{"formula": "In₃GaPSb₃", "sg": "#25", "xc": "PET-MAD-S 1.6 (machine-learned potential)", "unit cell volume (8 atoms) [Å³]": 247.3}
{"formula": "ordered Ta₀.₅Nb₀.₅W", "sg": "#6", "xc": "optB86b-vdW", "unit cell volume [Å³]": 66.90, "number of atoms in the cell": 4}
{"formula": "CsCl-type YAu", "xc": "r²SCAN", "unit cell volume (Z = 1) [Å³]": 46.06}
{"formula": "CuI", "sg": "P4/nmm", "xc": "LDA", "unit cell volume (Z = 2) [Å³]": 97.78, "volume per atom [Å³]": 24.44}
{"formula": "GeC₅", "sg": "#156", "xc": "r²SCAN", "unit cell volume (Z = 1) [Å³]": 46.34}
{"formula": "Sc₂S₃ (scandium(III) sulfide)", "sg": "#12", "xc": "PET-OMat-S (machine-learned potential)", "unit cell volume (Z = 4) [Å³]": 430.8, "volume per atom [Å³]": 21.54}
{"formula": "Ca₃W₂P₆", "sg": "#139", "xc": "r²SCAN", "unit cell volume (Z = 2) [Å³]": 494.2}
{"formula": "CrC₆O₆ (chromium hexacarbonyl)", "sg": "#62", "xc": "BLYP", "remark": "it relaxed far from the starting structure", "unit cell volume [Å³]": 2733, "number of atoms in the cell": 52}
{"formula": "Fr₂Cs₃RbH₆", "sg": "#8", "xc": "PET-MAD-S 1.6+D3(BJ) (machine-learned potential)", "unit cell volume [Å³]": 746.5, "number of formula units Z": 2}
{"formula": "Sr4YbS5", "sg": "I4/m", "xc": "r²SCAN", "unit cell volume (Z = 2) [Å³]": 528.4, "volume per atom [Å³]": 26.42}
{"formula": "NiAsP", "sg": "Pbca", "xc": "r²SCAN", "unit cell volume (Z = 8) [Å³]": 355.0, "volume per atom [Å³]": 14.79}
{"formula": "Bi₃InSe₆", "sg": "#160", "xc": "r2SCAN+D3(BJ)", "unit cell volume (hexagonal axes) [Å³]": 841.7, "number of atoms in the cell": 30}
{"formula": "ZnHgO₂", "sg": "#166", "xc": "PET-OMAD-S+D3(BJ) (machine-learned potential)", "unit cell volume (hexagonal axes) [Å³]": 155.8, "number of formula units Z": 3}
{"formula": "B2NSb", "sg": "I-42d", "xc": "r²SCAN", "unit cell volume [Å³]": 176.7, "number of formula units Z": 4}
{"formula": "In₅Ga₃As₈", "sg": "#160", "xc": "PBEsol", "unit cell volume (hexagonal axes) [Å³]": 1254, "number of formula units Z": 3}
{"formula": "CdLaZnIn₂", "sg": "#119", "xc": "OFR2", "unit cell volume [Å³]": 240.3, "number of atoms in the cell": 10}
{"formula": "Y₂Se₃ (yttrium(III) selenide)", "sg": "#12", "xc": "r2SCAN+rVV10", "unit cell volume (20 atoms) [Å³]": 569.0}
{"formula": "TaVIr₆", "sg": "#187", "xc": "PBEsol", "unit cell volume [Å³]": 113.3, "number of atoms in the cell": 8}
{"formula": "InRuO3", "sg": "R32", "xc": "r²SCAN", "unit cell volume (hexagonal axes) [Å³]": 348.0, "number of formula units Z": 6}
{"formula": "YScO3", "sg": "Pnma", "xc": "SevenNet-0+D3(BJ) (machine-learned potential)", "unit cell volume [Å³]": 246.3, "number of atoms in the cell": 20}
{"formula": "Ta₄AsP₃", "sg": "#8", "xc": "PBEsol", "unit cell volume [Å³]": 253.2, "number of formula units Z": 2}
{"formula": "ordered Hf₀.₅Zr₀.₅S₂", "sg": "#11", "xc": "SevenNet-l3i5 (machine-learned potential)", "unit cell volume [Å³]": 244.0, "number of atoms in the cell": 12}
{"formula": "ZnGeTeO₆", "sg": "#150", "xc": "r²SCAN", "unit cell volume (Z = 3) [Å³]": 277.6, "volume per atom [Å³]": 10.28}
{"formula": "SrScZn4", "sg": "Pmmm", "xc": "PBEsol", "unit cell volume [Å³]": 116.9, "number of formula units Z": 1}